First-principles data

## Sc₅InN₆ (C2/m)
PET-MAD-S 1.6 (machine-learned potential) results
volume of the unit cell (Z = 2): 276.2 Å³

## Rh₂CoGa (P4/mmm)
r2SCAN results
volume of the unit cell (4 atoms): 53.12 Å³

## TiWGe₄ (P4/mmm)
PBE results
volume of the unit cell: 95.48 Å³
number of atoms in the cell: 6

## Li₂AgCl₃ (Fdd2)
r2SCAN results
volume of the unit cell (96 atoms): 2138 Å³
volume per atom: 22.27 Å³

## K₂HOCl (P2₁/m)
LDA results
volume of the unit cell: 187.8 Å³
number of formula units Z: 2

## NbNi₂ (Immm)
vdW-DF-C09 results
volume of the unit cell (6 atoms): 76.03 Å³

## Y₄S₃O₄ (Amm2)
SevenNet-l3i5 (machine-learned potential) results
volume of the unit cell: 379.7 Å³
number of formula units Z: 2
volume per atom: 17.26 Å³

## HfSc₅Ru₄Ni₂ (I4/mmm)
PBEsol results
volume of the unit cell (Z = 2): 378.3 Å³

## Ti₂Li (I4/mmm)
PBEsol results
volume of the unit cell: 106.5 Å³
number of atoms in the cell: 6
volume per atom: 17.75 Å³

## BiScTe3 (R-3m)
r²SCAN+rVV10 results
volume of the unit cell (hexagonal axes): 983.1 Å³
number of formula units Z: 6

## Cs2PdPt2Se4 (Fmmm)
rev-vdW-DF2 results
volume of the unit cell: 1056 Å³
number of formula units Z: 4

## Cu₄Sn₂S₂TeSe₃ (P1)
r2SCAN results
volume of the unit cell: 276.0 Å³
number of formula units Z: 1

## Mn₃Co₄Ga (P4/mmm)
PET-OMat-S (machine-learned potential) results
volume of the unit cell: 92.60 Å³
number of atoms in the cell: 8

## Sr₄In₃AuN₄ (I4mm)
PBEsol results
volume of the unit cell (Z = 2): 469.2 Å³
volume per atom: 19.55 Å³

## CsNa2H3 (Immm)
SevenNet-l3i5 (machine-learned potential) results
volume of the unit cell: 246.4 Å³
number of formula units Z: 2
volume per atom: 20.53 Å³

## LaSbS₂F₂ (Pmn2₁)
SevenNet-l3i5+D3(BJ) (machine-learned potential) results
volume of the unit cell (12 atoms): 226.7 Å³